DFT results

formula	space group	case	theory	remark	minimum first-shell distance around Cl [Å]
C4H20B4Cl2N2O6	P-1	at 2 GPa	HSE06+D3	doubtful: two programs disagree under rVV10	2.032